Compound  Space group  Functional  Remark  Result
LuNiSi2  Cmcm  GGA-PBE  -  magnetic moment per formula unit 0.00 μB
RbNbO₃  R3m  r2SCANh  -  magnetic moment 0.00 μB/formula unit
BaCuSF  Cmcm  r²SCAN  -  net moment 0.00 μB/formula unit
RbAuBr₃  C2/m  r2SCAN+rVV10  -  magnetic moment 0.00 μB/formula unit
MnFe₂Pt₂Pd  P4/mmm  r²SCAN  another spin order may be lower  net moment 11.52 μB/formula unit
Cs₃Sb₃O₈  P3̄m1  r²SCAN  -  total magnetic moment 0.00 μB per formula unit
Bi₅O₂S₅  C2/m  r²SCAN  -  total spin moment per formula unit 0.00 μB
AgIrF₇  C2  r²SCAN  -  total spin moment per formula unit 0.00 μB
2H-BaNiO3  P63/mmc  GGA-PBE  -  net moment 0.00 μB/formula unit
YRh₃₆Sn₂₃  R3  r²SCAN  -  net moment 0.00 μB/formula unit
RbCoIrS₃  P2₁/m  r²SCAN  -  total magnetic moment 0.00 μB per formula unit
PtSnTe  Pca21  r²SCAN  -  magnetic moment per formula unit 0.00 μB
Sr2Co3Ag4  Fmmm  r²SCAN  not the ground state  net magnetic moment 4.38 μB per formula unit
TaN  Pm  revTPSS  -  magnetic moment per formula unit 0.00 μB
BaSr2O3  P-3m1  r²SCAN  -  magnetic moment 0.00 μB per formula unit
MgHPO₄  P2₁  r²SCAN  -  net magnetic moment per f.u. 0.00 Bohr magnetons
CuCr₂O₇  C2/c  r²SCAN  the magnetic order is undecided  net moment 0.00 μB/formula unit
Cs₄Au₂(CN)Cl  R3m  r2SCAN+rVV10  -  net moment per formula unit 0.00 μB
Ni4Pd5Ag  P4/mmm  r²SCAN  -  magnetic moment 5.04 μB per formula unit
PrBr₂Cl  P2₁/m  r2SCAN+rVV10  4f moments left out  net magnetic moment 0.00 μB/formula unit
NaVS2  Cm  r2SCAN+rVV10  -  total magnetic moment 2.0 μB/formula unit
La₃Ge₂IBr₂  C2/m  r2SCAN+rVV10  -  net magnetic moment per f.u. 0.00 Bohr magnetons
MgTa₂O₅  C2/m  r²SCAN  the magnetic order is undecided  total spin moment per formula unit 0.93 μB
Zr₆Pb₂C₃Bi₄  C2/m  SCAN  -  total magnetic moment 0.00 μB/formula unit